La<sub>5</sub>CoSn<sub>2</sub> (space group Pbam)
functional: r2SCAN
D(E<sub>F</sub>) with spin-orbit interaction: 0.45 per eV per atom

LiBa<sub>2</sub>PuO<sub>6</sub> (space group Fm-3m)
functional: r2SCAN+U
total magnetic moment per atom: 0.00 μB per atom